Simulation summary

Task: estimate the r²SCAN result for LiSbS2 (#15).
Answer: bulk/shear modulus ratio 1.81, longitudinal speed of sound 3.80 km s⁻¹, transverse sound velocity 2.14 km s⁻¹, mean sound velocity vm 2.38 km s⁻¹, Debye temperature θD 255 K and minimum lattice thermal conductivity κ_min 0.58 W/m·K